Calculated properties

formula  symmetry  theory  result
AlGaNP  #160  PET-MAD-S 1.6 (machine-learned potential)  unit cell volume (hexagonal axes, Z = 3) 185.9 Å³; volume per atom 15.49 Å³
LaLiP$_2$Pb  #47  PET-OMat-S (machine-learned potential)  unit cell volume (5 atoms) 111.2 Å³; volume per atom 22.24 Å³
InSrZn$_2$  #160  r²SCAN  unit cell volume (hexagonal axes, Z = 3) 301.1 Å³; volume per atom 25.09 Å³
AgIn$_3$P$_2$Te$_2$  #115  PET-MAD-S 1.6 (machine-learned potential)  unit cell volume 236.5 Å³; number of formula units Z 1